- orthorhombic Ba2IrPtSn4 (space group Amm2): r2SCAN elastic constant C44 15.3 GPa, elastic constant C55 22.3 GPa, elastic constant C66 54.3 GPa
- V3W6Mo2 (space group C2/m): r2SCAN elastic constant C46 -23.4 GPa
- orthorhombic Te3Tm (space group Cmcm): r2SCAN+rVV10 elastic constant C11 106 GPa, elastic constant C12 12.1 GPa, elastic constant C13 75.2 GPa, elastic constant C22 61.0 GPa, elastic constant C23 10.9 GPa, elastic constant C33 110 GPa
- rhombohedral BaO8V2Zn2 (space group R-3): r2SCAN elastic constant C11 178 GPa, elastic constant C12 82.4 GPa, elastic constant C13 48.2 GPa, elastic constant C33 70.9 GPa, elastic constant C44 42.8 GPa, elastic constant C14 -8.8 GPa
- rhombohedral PdRu2Sc4Sn (space group R-3m): r2SCAN elastic constant C11 188 GPa, elastic constant C12 105 GPa, elastic constant C13 90.2 GPa, elastic constant C33 197 GPa, elastic constant C44 40.2 GPa, elastic constant C14 -14.5 GPa
- orthorhombic HfRh6Y5 (space group Immm): r2SCAN elastic constant C44 38.9 GPa, elastic constant C55 28.3 GPa, elastic constant C66 39.9 GPa
- La2Rh2Ga (space group C2/c): r2SCAN elastic constant C11 115 GPa, elastic constant C12 75.6 GPa, elastic constant C13 68.2 GPa, elastic constant C22 112 GPa, elastic constant C23 87.9 GPa, elastic constant C33 122 GPa
- monoclinic CaO6RhY2 (space group P2_1/c): r2SCAN elastic constant C11 248 GPa, elastic constant C12 141 GPa, elastic constant C13 94.1 GPa, elastic constant C22 289 GPa, elastic constant C23 111 GPa, elastic constant C33 191 GPa
- monoclinic Nd2(HPO3)3·H2O (space group P2_1/c): r2SCAN elastic constant C11 97.1 GPa, elastic constant C12 32.5 GPa, elastic constant C13 39.1 GPa, elastic constant C22 66.7 GPa, elastic constant C23 45.0 GPa, elastic constant C33 129 GPa
- Na2Cr2TiS6 (space group C2/m): r2SCAN elastic constant C11 128 GPa, elastic constant C12 30.0 GPa, elastic constant C13 22.6 GPa, elastic constant C22 124 GPa, elastic constant C23 25.0 GPa, elastic constant C33 70.4 GPa
- orthorhombic Ag3MgY4 (space group Pmmm): r2SCAN elastic constant C44 19.4 GPa, elastic constant C55 34.7 GPa, elastic constant C66 37.1 GPa
- monoclinic C6H14ClNO6 (space group P2_1): r2SCAN+rVV10 elastic constant C44 8.1 GPa, elastic constant C55 10.2 GPa, elastic constant C66 4.8 GPa, elastic constant C15 -0.5 GPa, elastic constant C25 1.7 GPa, elastic constant C35 2.0 GPa
- rhombohedral BiKLi6O6 (space group R-3m): r2SCAN elastic constant C11 152 GPa, elastic constant C12 66.4 GPa, elastic constant C13 44.9 GPa, elastic constant C33 190 GPa, elastic constant C44 50.4 GPa, elastic constant C14 17.2 GPa
- C14H13NO6Zn (space group P-1): r2SCAN+rVV10 elastic constant C45 -5.9 GPa, elastic constant C46 4.1 GPa, elastic constant C56 -6.2 GPa
- trigonal Cl6Cs2Th (space group P-3m1): r2SCAN+rVV10 elastic constant C11 31.4 GPa, elastic constant C12 12.1 GPa, elastic constant C13 10.8 GPa, elastic constant C33 28.2 GPa, elastic constant C44 8.5 GPa, elastic constant C14 0.0 GPa
- tetragonal HgSe2Zn (space group P-4m2): r2SCAN+rVV10 elastic constant C11 90.8 GPa, elastic constant C12 34.6 GPa, elastic constant C13 52.9 GPa, elastic constant C33 77.7 GPa, elastic constant C44 25.2 GPa, elastic constant C66 11.2 GPa
- Ba2Co2Ge2N (space group P-1): r2SCAN elastic constant C45 1.5 GPa, elastic constant C46 8.4 GPa, elastic constant C56 -5.4 GPa
- monoclinic BaPtSr4 (space group C2/c): r2SCAN elastic constant C44 11.9 GPa, elastic constant C55 11.5 GPa, elastic constant C66 8.0 GPa, elastic constant C15 0.4 GPa, elastic constant C25 1.5 GPa, elastic constant C35 -2.6 GPa
- monoclinic Al3Ni2Y2 (space group C2/m): r2SCAN elastic constant C46 -5.8 GPa
- orthorhombic Al5AuLaNi (space group Imm2): r2SCAN elastic constant C44 51.5 GPa, elastic constant C55 63.9 GPa, elastic constant C66 77.2 GPa
- orthorhombic N5Sr5Ta (space group Pbcm): r2SCAN elastic constant C11 140 GPa, elastic constant C12 41.3 GPa, elastic constant C13 56.8 GPa, elastic constant C22 147 GPa, elastic constant C23 51.0 GPa, elastic constant C33 132 GPa
- monoclinic C3Hf8N4 (space group C2/m): r2SCAN elastic constant C46 0.7 GPa
- monoclinic Fe12P7Tb2 (space group Pm): r2SCAN elastic constant C44 91.1 GPa, elastic constant C55 86.7 GPa, elastic constant C66 87.8 GPa, elastic constant C15 8.1 GPa, elastic constant C25 -7.9 GPa, elastic constant C35 2.1 GPa
- La2NiRh (space group Amm2): r2SCAN elastic constant C11 91.9 GPa, elastic constant C12 66.5 GPa, elastic constant C13 63.7 GPa, elastic constant C22 107 GPa, elastic constant C23 48.0 GPa, elastic constant C33 76.8 GPa